r²SCAN run on Al45V7 (C2/m, monoclinic), (001) surface plane, VAl6 termination above Al finished: work function = 4.47 eV